CuYSi (P63/mmc), Al on the Si site, substituted fraction x = 1/8 by PET-OMat-S (machine-learned potential) -> substitution energy 1.02 eV
ZnGe0.5Si0.5As2 (I-42d), statistically disordered mixed crystal by HSE06 -> calculated band gap with spin-orbit coupling 1.43 eV
Ni2HgI6 (P-31m) by HSE06 -> calculated band gap 2.23 eV
amorphous Ta23.3La7.4O69.3 by r2SCAN+rVV10 (remark: a learned potential made the glass) -> Cahill-Pohl minimum thermal conductivity at 300 K 0.73 W/(m K), Cahill-Pohl minimum thermal conductivity at high temperature 0.78 W/(m K), longitudinal speed of sound 3.99 km/s, transverse speed of sound 2.12 km/s
Sc2ZnGa8 (P4/mmm) by r2SCAN -> unscreened plasma energy of free electrons 5.80 eV, least unscreened plasma energy over polarisations 5.66 eV, lowest plasmon 14.27 eV, plasmonic quality −ε1/ε2 at 633 nm 0.42, sunlight absorbed by an opaque piece 27 %, daylight through a 10 nm film 13 %
Sn2Ir2Mg (P4/nmm) by PBEsol -> energy relative to the P-3m1 structure 198.5 meV/atom
FeCoP2 (Pmn21) by r2SCAN (remark: metallic, and in good metals electrons carry most of the heat) -> bulk over shear modulus 1.49, longitudinal sound speed 7.90 km/s, transverse sound speed 4.70 km/s, mean sound speed 5.20 km/s, Debye temperature 693 K, minimum lattice thermal conductivity 1.9 W/(m K)
V2SnSrO8 (C2/c) by r2SCAN -> electron mass (along b) 1.6 m_e, electron mass (at 3° from c) 3.6 m_e, electron mass (at 3° from the normal to the bc plane) 21 m_e
U2AgK2Se6 (C2/m) by r2SCAN+rVV10 -> effective density of valence states at 300 K 6.6e+19 per cm³, distance to the next valence band of its spin 0.57 eV, distance to the valence top of the other spin 0.70 eV
FeSrF5 (C2/c) by r2SCAN+U shifted to the HSE06 gap -> onset of direct absorption at 1 per μm 5.77 eV, calculated onset above band gap 0.81 eV, onset of direct absorption at 10 per μm 6.18 eV, direct absorption at 589 nm 0.00 per μm, efficiency of an ideal solar cell 0.5 μm thick by direct absorption 0.0 %
beta-thulium disilicate, electron carriers by r2SCAN with spin–orbit coupling -> highest power factor over relaxation time (300 K) 2.9 ×10¹⁰ W/(m K² s), highest power factor over relaxation time (600 K) 8.0 ×10¹⁰ W/(m K² s), highest power factor over relaxation time (900 K) 14 ×10¹⁰ W/(m K² s)
Al3PtIrMo3 (P3), P3 atomic arrangement with 58% mixed pairs by mBEEF -> density of states within about 0.4 eV of the Fermi level 0.743 states/eV per atom
FePt (iron platinum) (Amm2) by PBEsol+DMFT -> largest lasting moment of a d shell in the paramagnet 2.700 μB, largest instantaneous moment of a d shell 2.894 μB
FeCu (Cmme) by r2SCAN -> states at the Fermi level per eV per atom of its element (Fe 3d) 0.50, states at the Fermi level per eV per atom of its element (Cu 3d) 0.12
Sr4As (Pm-3m) by r2SCAN+rVV10 -> colour CIELAB (L*) 66, colour CIELAB (a*) -5, colour CIELAB (b*) -4, colour CIELAB (C*) 7
AlMn3 (Fm-3m) by r2SCAN -> bulk modulus 91 GPa